DFT results

## HgTi3O7 (Cc)
HSE06 results
static permittivity: 49.3

## columbite CaNb2O6
HSE06+D3 results
static permittivity: 17.7
experimental value: static permittivity = 22.8 (298 K, component 11, at 5-500 kHz)

## Li2LuBiTe4 (P2/m)
r2SCAN results
static permittivity: 50.6

## BaCu2S2 (Pnma)
r2SCAN results
static permittivity: 16.3

## GeZr2C3 (P3m1)
PBEsol results
remark: doubtful
static permittivity: 24.6

## ZnGaAlTeSe3 (P1)
r²SCAN and r²SCAN+rVV10 results
static permittivity: 9.5

## YLu2ScO6 (P1)
PBEsol results
static permittivity: 13.4

## BiFe(BO3)2 (R-3)
r²SCAN+U and HSE06 results
static permittivity: 20.9